Computed values

Task: estimate the r2SCAN meta-GGA result for Ni2GaGe (nickel gallium germanide) (space group Pmm2, #25).
Answer: cell volume V (12 atoms) 166.0 Å³

Task: estimate the EAM (force field) result for the Fe-Pt-Pd-Ni compound FePtPdNi (space group Pmmm, #47).
Answer: volume of the unit cell (Z = 1) 51.48 Å³

Q: What does r²SCAN+rVV10 give for Hf3Ni3Sb4 (hafnium nickel antimonide) (space group I-43d, #220)?
A: The conventional cell volume (Z = 4) is 732.0 Å³.

Task: estimate the HSE06 hybrid DFT result for Cd3HgSb4As4 (space group R3m, #160).
Answer: unit-cell volume (hexagonal axes, 36 atoms) 921.9 Å³

Task: estimate the PET-OMat-S (machine-learned potential) result for the Ru-Al compound RuAl (space group P4mm, #99).
Answer: unit cell volume 110.3 Å³ and number of atoms in the cell 8

Task: estimate the GFN1-xTB (tight binding) result for Ge3C (space group R-3m).
Answer: conventional cell volume (hexagonal axes) 459.3 Å³ and number of formula units Z 6

Task: estimate the DFT (PBEsol) result for Sn3Ge2Si3 (space group P3m1, #156).
Answer: cell volume V 205.7 Å³ and number of formula units Z 1

Task: estimate the PET-OMAD-S (machine-learned potential) result for BaPbF4 (barium lead fluoride) (space group P4/mmm, #123).
Answer: volume of the conventional unit cell 109.3 Å³ and number of formula units Z 1